Computed values

* Na2HfH6 (space group P-62m): r²SCAN unit cell volume (Z = 1) 114.0 Å³, volume per atom 12.67 Å³
* LaCoH5 (space group Immm): PET-OMat-S (machine-learned potential) unit cell volume 123.6 Å³, number of atoms in the cell 14
* Cs$_4$HCl$_2$Br (space group P2/m): r²SCAN+D4 unit cell volume 338.7 Å³, number of atoms in the cell 8
* Zr$_2$FeSi$_2$ (space group Immm): r²SCAN conventional cell volume 162.9 Å³, number of atoms in the cell 10
* Ca$_5$AuPb$_4$ (space group P4/mmm): r²SCAN unit cell volume 282.9 Å³, number of formula units Z 1
* KTaS$_3$ (space group Cmc2$_1$): r²SCAN+rVV10 volume of the conventional unit cell 534.4 Å³, number of atoms in the cell 20
* C8H10Se4 (space group P21): r²SCAN+D3(BJ)-ATM unit cell volume 554.1 Å³, number of atoms in the cell 44, volume per atom 12.59 Å³
* V$_6$FeNi (space group Pm-3): LDA conventional cell volume (8 atoms) 94.87 Å³, volume per atom 11.86 Å³
* BaCd(SO$_4$)$_2$ (space group C2): HSE06 volume of the unit cell 366.2 Å³, number of formula units Z 2
* CdZnTe$_2$ (space group R3m): PBE volume of the unit cell (hexagonal axes) 394.4 Å³, number of formula units Z 3
* rock-salt CsBr (space group Fm-3m): LDA volume of the unit cell (8 atoms) 347.5 Å³
* Hf4SiP (space group I422): SevenNet-0 (machine-learned potential) cell volume V (Z = 2) 219.2 Å³